r2SCAN+rVV10 predicts that AgHgSI (No. 19) has a unit-cell volume (Z = 4) of 461.1 Å³.